Crystal	Symmetry	System	Method	Result
SnAl3Sr2	R-3m, no. 166	-	DFT-r2SCAN	calculated energy gap including spin-orbit interaction 0.00 eV
La3Au4In2	C2/m	-	DFT-r2SCAN	calculated energy gap including spin-orbit interaction 0.00 eV
BiY3Tl4S8	R-3m, no. 166	-	DFT-HSE06	calculated energy gap including spin-orbit interaction 0.86 eV
La0.042Bi1.958S3	Pnma, no. 62	random solid solution	DFT-HSE06	calculated energy gap including spin-orbit interaction 1.55 eV; calculated E_g (direct) 2.09 eV
Pt5GeSi	P4/mmm, no. 123	-	DFT-HSE06	calculated energy gap including spin-orbit interaction 0.00 eV
Sr0.375Ca0.625SnO3	Pnma, no. 62	random solid solution	DFT-HSE06	calculated energy gap including spin-orbit interaction 3.90 eV; calculated E_g (direct) 4.12 eV; calculated bandgap bowing coefficient b 0.17 eV
ScBiLaO2	Cmcm, no. 63	-	DFT-HSE06	calculated energy gap including spin-orbit interaction 0.00 eV
CdAgSb	F-43m, no. 216	-	DFT-HSE06	calculated energy gap including spin-orbit interaction 0.00 eV
Ga4Pt4Mg3	Immm, no. 71	-	DFT-r2SCAN	calculated energy gap including spin-orbit interaction 0.00 eV
CuIr4La2P3	P-4m2, no. 115	-	DFT-r2SCAN	calculated energy gap including spin-orbit interaction 0.00 eV
UOBr2	Cm, no. 8	-	r²SCAN+rVV10	calculated energy gap including spin-orbit interaction 0.34 eV
LaRh0.75Sc0.25O3	Pnma, no. 62	random solid solution	DFT-HSE06	calculated energy gap including spin-orbit interaction 2.41 eV; calculated bandgap bowing coefficient b 3.42 eV
Zn3Ir2Sr	Cmcm, no. 63	-	DFT-r2SCAN	calculated energy gap including spin-orbit interaction 0.00 eV
Zn5Au4Cu	P4/mmm, no. 123	-	DFT-r2SCAN	calculated energy gap including spin-orbit interaction 0.00 eV
FeWTa2	P4/mmm, no. 123	-	DFT-r2SCAN	calculated energy gap including spin-orbit interaction 0.00 eV
Zn6TaZr	P4/mmm, no. 123	-	DFT-r2SCAN	calculated energy gap including spin-orbit interaction 0.00 eV
IrRuMg4Si2	P-6m2, no. 187	-	DFT-r2SCAN	calculated energy gap including spin-orbit interaction 0.00 eV
Hg2AgK3F9	P-3m1, no. 164	-	DFT-r2SCAN	calculated energy gap including spin-orbit interaction 0.00 eV
BiLa4PSe2	P2/m, no. 10	-	r²SCAN+rVV10	calculated energy gap including spin-orbit interaction 0.00 eV
Ga3Ir4NbY2	P-4m2, no. 115	-	DFT-r2SCAN	calculated energy gap including spin-orbit interaction 0.00 eV
PuLa3Rb4O8	R-3m, no. 166	-	DFT-r2SCAN	calculated energy gap including spin-orbit interaction 0.67 eV
Sn7Au5	C2/m, no. 12	-	DFT-r2SCAN	calculated energy gap including spin-orbit interaction 0.00 eV
SrMg5Sn3	Cmcm	-	DFT-HSE06	calculated energy gap including spin-orbit interaction 0.00 eV
Ga23Zn24SbO24N24	Cm, no. 8	-	DFT-HSE06	calculated energy gap including spin-orbit interaction 1.73 eV